First-principles data

Si4C in R3m was studied in r²SCAN, where its unit-cell volume (hexagonal axes) equals 477.5 Å³ and its number of atoms in the cell equals 30. NbSi₅C₆ in P3m1 was studied in r²SCAN, where its conventional cell volume equals 132.0 Å³, its number of atoms in the cell equals 12 and its volume per atom equals 11.00 Å³. Within r²SCAN, ThTiO₄ in P2/c is found to have a volume of the conventional unit cell (12 atoms) of 152.4 Å³. Within r²SCAN, Ba₃CdNb₂O₉ in P3̄m1 is found to have a volume of the conventional unit cell (Z = 1) of 218.6 Å³ and a volume per atom of 14.57 Å³. Within PET-MAD-S 1.6 (machine-learned potential), AgAl in P2/m is found to have a unit cell volume of 132.0 Å³, a number of atoms in the cell of 8 and a volume per atom of 16.49 Å³. La₃MoO₆ in P1 was studied in r²SCAN, where its cell volume V equals 335.6 Å³ and its number of atoms in the cell equals 20. Within PET-OMat-S (machine-learned potential), Sc₂PdSb₃ in P4̄m2 is found to have a unit cell volume of 138.1 Å³ and a number of formula units Z of 1. CaGa₂O(BO₃)₂ in Ama2 was studied in HSE, where its cell volume V (Z = 4) equals 656.6 Å³. Cr₂NiAg in P4/mmm was studied in LDA, where its cell volume V (4 atoms) equals 48.50 Å³. Within EAM (force field), FePtNi₂ in P3̄m1 is found to have a unit cell volume of 47.26 Å³, a number of atoms in the cell of 4 and a volume per atom of 11.81 Å³. LiAgGeO₃ in Pmm2 was studied in GGA-PBE, where its unit cell volume (12 atoms) equals 168.2 Å³. Within PBE+D3, InGaAs₂ in P3m1 is found to have a cell volume of 106.3 Å³ and a number of atoms in the cell of 4. Within PET-OMat-S (machine-learned potential), Rb₆Au₄BrCl in I4/mmm is found to have a unit cell volume (24 atoms) of 870.6 Å³ and a volume per atom of 36.28 Å³. FeSi-type MnSi was studied in rev-vdW-DF2, where its conventional cell volume equals 91.36 Å³, its number of atoms in the cell equals 8 and its volume per atom equals 11.42 Å³. Ge₂N₂O in Cc was studied in MACE-MPA-0 (machine-learned potential), where its volume of the unit cell equals 272.9 Å³ and its number of formula units Z equals 4. Within r²SCAN, Mg₂GaAl₂ in P2/m is found to have a conventional cell volume of 92.22 Å³, a number of formula units Z of 1 and a volume per atom of 18.44 Å³.